First-principles data

## AuCa2Pd3Si4 [No. 115]
DFT-r2SCAN results
calcium 3d density of states at the Fermi energy per eV per calcium atom: 0.39
palladium 4d density of states at the Fermi energy per eV per palladium atom: 0.34
gold 5d density of states at the Fermi energy per eV per gold atom: 0.14
silicon 3p density of states at the Fermi energy per eV per silicon atom: 0.47

## TiSTe [P-6m2], at 6 GPa
DFT (LDA) results
atomic volume: 19 A^3/atom

## TeSe3O9 [Cc]
DFT-r2SCAN results
mean net atomic charge of Te from Bader analysis: 3.36 e
mean net atomic charge of Se from Bader analysis: 2.12 e
mean net atomic charge of O from Bader analysis: -1.08 e

## AlGaV3 [No. 12]
DFT-r2SCAN results
G-modulus: 79.5 GPa
elastic modulus: 195 GPa
Poisson's ratio ν: 0.23
volumetric mass density: 5.77 g/cm³
bulk modulus of elasticity: 118 GPa
elastic anisotropy index Aᵁ: 1.2

## R-3m PtCoO2(0001) on Fd-3m Si(111)
r²SCAN+rVV10 results
remark: this method failed a lab check: work of separation
interface separation energy: 4.94 J/m^2

## Ga9Hf2Mg [No. 123]
DFT-r2SCAN results
colour parameter L*: 86
redness (a*): 1
colour coordinate b*: -1
CIE 1976 a,b chroma: 1

## CsHfNaO3 [No. 63], at T = 300 K
DFT-r2SCAN results
κ-weighted median phonon group velocity for transport along the least conductive direction: 1.5 km s⁻¹
median phonon lifetime (heat-carrying modes, minimum-κ direction): 16 ps

## Ca5Ir3O12 [P-62m], at 600 K
DFT-r2SCAN results
κ-weighted median phonon group velocity for transport along the most conductive direction: 2.9 km s⁻¹
median heat-carrier lifetime in the most thermally conductive direction: 2.8 ps

## tantalum nitride (10-11) (P-6m2) on rhombohedral barium titanate (11-20)
r²SCAN+rVV10 with HSE06 band edges results
remark: this method failed a lab check: a barrier's change between two metals on one substrate
n-type SBH: 0.25 eV
p-type SBH: 3.42 eV

## BeWO4 [P2/c]
DFT-r2SCAN results
G-modulus: 50 GPa
elastic modulus: 119 GPa

## Cu5Zn [No. 12]
DFT-r2SCAN results
Zn-site V_zz: 1.23 ×10²¹ V/m²
asymmetry parameter η of the Zn EFG tensor: 0.09
size of the Zn NMR quadrupolar coupling C_Q: 3.63 MHz
highest nuclear quadrupole resonance frequency of zinc: 1.09 MHz

## VMoSe2Te2 [P-6m2]
rev-vdW-DF2 results
E_form: -0.5 eV atom⁻¹

## Ba2MgO3 [C2/c], (10-1) surface, ending in BaMg over BaO2
DFT-r2SCAN results
specific surface energy: 0.7 J/m^2

## BiCuTe2 [No. 62]
r²SCAN+rVV10 results
E_form: -0.1 eV atom⁻¹
observed: BiCuTe2 (phase not stated): formation enthalpy -61.3 kJ/mol, or -0.159 eV/atom (298 K, EMF)

## As4Hf2Ni2Rh2Ti [No. 6], at T = 600 K
DFT-r2SCAN results
remark: metallic, and in good metals electrons carry most of the heat; the lattice part leaves out scattering by electrons, so may be too high
κ_L along a: 1.7 W/(m K)
phonon thermal conductivity along b: 2.2 W/(m K)
lattice thermal conductivity κ_l in the c direction: 2.1 W/(m K)

## CeIr2 [No. 227]
r²SCAN+rVV10, corrected for spin-orbit coupling results
E_form: -0.8 eV atom⁻¹

## ClMnO2Sr [No. 63]
r²SCAN+U results
electron effective mass along the c axis: 0.89 m₀
electron mass parallel to the a-axis: 32 m₀

## Al4AsB2Sb5 [No. 156]
DFT-PBEsol results
atomic volume: 24 A^3/atom

## Li4YNp3S8 [R-3m]
DFT-r2SCAN results
E_form: -2.0 eV atom⁻¹

## Mg3MoN4 [No. 12], (110) surface, thickness t = 11.2 Å
AM05 results
surface electron affinity (EA): 2.3 eV

## Bi4O6S4 [No. 2]
r²SCAN+rVV10 results
volumetric mass density: 6.93 g/cm³
energy above the convex hull of competing phases: 62 meV atom⁻¹
E_coh per atom: 3.92 eV atom⁻¹

## GeS5SeSn2 [No. 156]
CAM-B3LYP results
computed bandgap: 3.2 eV

## AuBa2Ir3Sn4 [No. 115]
DFT-r2SCAN results
n(Ba 5p) per atom summed over filled states: 6.0
occupied Ba 5p band centre relative to E_F: -13.31 eV
n(Ir 5d) per atom summed over filled states: 8.3
occupied Ir 5d band centre relative to E_F: -2.17 eV
n(Au 5d) per atom summed over filled states: 9.7
occupied Au 5d band centre relative to E_F: -5.09 eV

## molybdenum (100)/1L-α-In2Se3 (tetrahedral indium down) contact
r²SCAN+rVV10 with HSE06 band edges results
remark: the sheet didn't stay whole; this method failed a lab check: a barrier's change between two contacts, against spectra
n-type SBH: 0.429 eV
p-type SBH: 1.109 eV

## AlBiS5Sr2 [No. 36]
r²SCAN shifted to the HSE06 gap results
direct-transition absorption onset at α = 1 × 10⁴ cm⁻¹: 3.02 eV
computed offset of the absorption onset above the band gap: 0.19 eV
direct-transition absorption onset at α = 10 × 10⁴ cm⁻¹: 3.61 eV
direct absorption coefficient at 589 nm: 0.00 per μm
maximum theoretical PV efficiency for a 0.5-micrometer-thick absorber (direct absorption only): 4.0 %

## BaCuTe3Y [No. 63]
r²SCAN+SOC results
valence-band spin-splitting energy: 0.00 meV
coefficient α of the SOC-induced valence-band spin splitting: 0.00 eV Å
spin-orbit-induced spin splitting in the conduction band: 0.00 meV
k-linear conduction-band spin-splitting coefficient: 0.00 eV Å

## Ir5La2P3 [No. 72]
DFT-r2SCAN results
lanthanum 5d density of states at the Fermi energy per eV per lanthanum atom: 0.56
lanthanum 4f density of states at the Fermi energy per eV per lanthanum atom: 0.091
iridium 5d density of states at the Fermi energy per eV per iridium atom: 0.51
phosphorus 3p density of states at the Fermi energy per eV per phosphorus atom: 0.34

## AlIn2Sb3 [No. 119], Sn-on-In substitution, at the allowed chemical potentials that minimize its formation energy
r²SCAN+rVV10 with HSE06 band edges results
defect formation enthalpy with the Fermi energy at midgap: 0.27 eV

## CuSe4Ti2 [No. 227]
DFT-r2SCAN results
mean net atomic charge of Cu from Bader analysis: 0.48 e
mean net atomic charge of Ti from Bader analysis: 1.67 e
mean net atomic charge of Se from Bader analysis: -0.96 e

## F6KPuTl2 [No. 12]
DFT-r2SCAN results
electron effective mass m*: 0.57 m₀

## HfOSc2Zr [No. 123]
DFT-r2SCAN results
size of the Hf NMR quadrupolar coupling C_Q: 369 MHz
highest nuclear quadrupole resonance frequency of hafnium: 79.1 MHz
Zr-site V_zz: -2.24 ×10²¹ V/m²
asymmetry parameter η of the Zr EFG tensor: 0.00
size of the Zr NMR quadrupolar coupling C_Q: 9.53 MHz
highest nuclear quadrupole resonance frequency of zirconium: 2.86 MHz

## AlBiSe5Sr2 [No. 36], at T = 300 K
r²SCAN+rVV10 results
third-order force as a percentage of the second-order force for classical thermal displacements: 20
four-phonon percentage of the total scattering rate of heat-carrying phonons: 10
coherence contribution to lattice thermal conductivity in percent: 13